DFT results

Task: estimate the MACE-MPA-0 (machine-learned potential) result for Cd3Cl3Sb [Pm, monoclinic].
Answer: cell volume V 264.9 Å³ and number of atoms in the cell 7